{"compound": "rutile SnO2", "space_group": "P42/mnm", "method": "LDA (VWN)", "electron band mass [m0]": 0.18, "lab value": "electron mass = 0.24 m_e (rutile)"}
{"compound": "cubic K3Bi", "space_group": "Fm-3m", "method": "DFT (PBE)", "electron band mass [m0]": 0.05}
{"compound": "cubic rubidium telluride (Rb2Te)", "space_group": "Fm-3m, cubic", "system": "on the lattice of Rb2Se", "method": "r2SCAN+D4", "electron band mass [m0]": 0.31}
{"compound": "Ga2AlP2Sb", "space_group": "I-4m2", "method": "DFT-LDA", "electron band mass [m0]": 0.10}
{"compound": "rhombohedral ordered In0.5Al0.5N", "space_group": "R3m, rhombohedral", "system": "-0.8% biaxial strain in the (0001) plane", "method": "DFT (r2SCAN)", "electron band mass [m0]": 0.17}
{"compound": "demicheleite-(Cl) (bismuth sulfochloride)", "space_group": "Pnma, orthorhombic", "method": "DFT (r2SCAN)", "electron band mass [m0]": 0.69}
{"compound": "InGaS2", "space_group": "R3m", "system": "sheet, 3 layers", "method": "r2SCAN+D3(BJ)", "electron band mass [m0]": 0.23}
{"compound": "hexagonal Na3Sb", "space_group": "P63/mmc", "system": "+2% biaxial strain in the (0001) plane, other dimensions held", "method": "DFT (PBEsol)", "electron band mass [m0]": 0.06}
{"compound": "cubic Ga3BP4", "space_group": "P-43m, cubic", "method": "PBE+D3(BJ)", "electron band mass [m0]": 0.29}
{"compound": "cubic ordered In0.75Ga0.25P", "space_group": "P-43m, cubic", "method": "DFT (PBEsol)", "electron band mass [m0]": 0.06}
{"compound": "marcasite-type ruthenium diphosphide", "method": "DFT (PBE)", "electron band mass [m0]": 0.71}
{"compound": "MgTe", "space_group": "F-43m", "method": "DFT (r2SCAN)", "electron band mass [m0]": 0.19}
{"compound": "trigonal ordered Mg0.5Zn0.5S0.5Se0.5", "space_group": "P3m1, trigonal", "method": "revPBE", "electron band mass [m0]": 0.18}
{"compound": "antiperovskite Ca3NSb", "system": "on the lattice of Ca3NBi", "method": "DFT (PBE)", "electron band mass [m0]": 0.18}
{"compound": "tetragonal ordered CdS0.5Se0.5", "space_group": "P-4m2, tetragonal", "system": "-1.6% biaxial strain in the (001) plane", "method": "DFT (PBE)", "electron band mass [m0]": 0.08}
{"compound": "rocksalt strontium selenide", "system": "+1.5% uniaxial strain along [001]", "method": "DFT (PBEsol)", "remark": "doubtful", "electron band mass [m0]": 0.38}